DFT results

According to r2SCAN + SOC, the copper cadmium indium sulfide CuCd2InS4 (space group I-42m) (remark: The undoped crystal's own electrons and holes change the coefficient by 10 μV/K or more up to 10¹⁸ per cm³ at 600 K and up to 10¹⁹ at 900 K, and the second set's often at heavier doping and lower temperature too. Those values, of which some even have their sign reversed, hang on the gap, and on giving electrons and holes the same relaxation time. r2SCAN usually makes a gap too narrow. HSE06 gives these bands a gap of 1.47 eV) has a σ/τ (undoped, 600 K) of 0.020 ×10¹⁸ per Ω m s and a σ/τ (undoped, 900 K) of 0.25 ×10¹⁸ per Ω m s.